DFT results

crystal  method  valence offset (film less substrate) [eV]  conduction offset (film less substrate) [eV]
hexagonal CdSe(0001)A deposited on rhombohedral SnSb₂Te₄(0001)  r²SCAN+rVV10 with HSE06 band edges  -0.474  0.765
tetragonal Th₂N₂Te(103) deposited on cubic NaBr(110)  r²SCAN+rVV10 with HSE06 band edges  3.16  -0.136
I41/amd NbBO4(100) on Fd-3m Ge(110)  r²SCAN+rVV10 with HSE06 band edges  -3.79  -0.16
hexagonal BN(0001) deposited on β-ZrMo₂O₈(20-1)  r²SCAN+rVV10 with HSE06 band edges  2.33  3.51